Calculated properties

[r2SCAN+D3(BJ)-ATM] Ba-Pt-Pd-Zn compound Ba₂Pt₃PdZn₄ [P4̄m2, no. 115]: electronic DOS in a window of about ±0.4 eV centered on the Fermi energy = 0.317 states/eV per atom
[r2SCAN+SOC] HfCu8In3 [P1]: electronic DOS in a window of about ±0.4 eV centered on the Fermi energy = 0.261 states/eV per atom
[DFT (LDA)] hafnium tantalum carbide (Hf₃Ta₂C₅) [C2/m, no. 12], neutral missing C atom (v_C) (site 2 of 3), simulation box of 30 atoms: electronic DOS in a window of about ±0.4 eV centered on the Fermi energy = 0.245 states/eV per atom
[AM05] TiNbRu2 [C2/m]: electronic DOS in a window of about ±0.4 eV centered on the Fermi energy = 1.164 states/eV per atom
[DFT (r2SCAN)] Ca-Y-Ir-Ga compound CaYIr₂Ga [C2, no. 5], neutral missing Ir atom (v_Ir), simulation box of 35 atoms: electronic DOS in a window of about ±0.4 eV centered on the Fermi energy = 0.487 states/eV per atom
[HISS] L12 Cu₃Pd [Pm3̄m, no. 221]: electronic DOS in a window of about ±0.4 eV centered on the Fermi energy = 0.226 states/eV per atom
[DFT (PBEsol)] Zr-Ta-Ru-Ga compound Zr₅TaRu₈Ga₂ [P2/m, no. 10], (100) in-plane biaxial strain of +0.8%: electronic DOS in a window of about ±0.4 eV centered on the Fermi energy = 0.300 states/eV per atom, strain energy Es = 2.074 meV per atom, mean in-plane normal stress in the tension-positive convention = 2.608 GPa
[r2SCAN+rVV10+SOC] Y2ZnIn [P4/mmm]: electronic DOS in a window of about ±0.4 eV centered on the Fermi energy = 0.587 states/eV per atom
[r2SCAN+SOC] zirconium tantalum carbide (ZrTa₂C₃) [C2/c, no. 15], neutral H interstitial (Hᵢ), simulation box of 36 atoms: electronic DOS in a window of about ±0.4 eV centered on the Fermi energy = 0.263 states/eV per atom
[DFT (r2SCAN)] lithium copper fluoride (LiCu₂F₄) [Fd3̄m, no. 227]: electronic DOS in a window of about ±0.4 eV centered on the Fermi energy = 0.772 states/eV per atom, spin polarization near the Fermi level = -99.76 %, maximum site-projected spin moment = 0.437 μB
[DFT (r2SCAN)] lithium scandium palladium germanide (LiScPdGe) [P4̄3m, no. 215], (111) in-plane biaxial strain of -1.5%: electronic DOS in a window of about ±0.4 eV centered on the Fermi energy = 0.435 states/eV per atom, strain energy Es = 3.480 meV per atom, mean in-plane normal stress in the tension-positive convention = -2.339 GPa
[DFT (PBEsol)] Cd-Mn-Pd compound Cd₄MnPd₅ [P4/mmm, no. 123], collinear AFM, moments changing sign from one (100) plane to the next: electronic DOS in a window of about ±0.4 eV centered on the Fermi energy = 0.325 states/eV per atom, maximum site-projected spin moment = 3.881 μB
[vdW-DF2] Pb5Si10C [P3m1]: electronic DOS in a window of about ±0.4 eV centered on the Fermi energy = 0.265 states/eV per atom
[OFR2] W4BC [P2/c], +1.5% biaxial strain in the (100) plane: electronic DOS in a window of about ±0.4 eV centered on the Fermi energy = 0.444 states/eV per atom
[DFT (r2SCAN)] Zr-Pd-Au compound ZrPd₆Au₂ [C2/m, no. 12], neutral missing Pd atom (v_Pd) (next to 4 Au, 5 Pd and 3 Zr), simulation box of 36 atoms: electronic DOS in a window of about ±0.4 eV centered on the Fermi energy = 0.505 states/eV per atom
[DFT (PBEsol)] Fe-Co-Ni compound Fe₃Co₃Ni [Fmm2, no. 42]: electronic DOS in a window of about ±0.4 eV centered on the Fermi energy = 1.101 states/eV per atom, spin polarization near the Fermi level = -26.27 %, maximum site-projected spin moment = 2.494 μB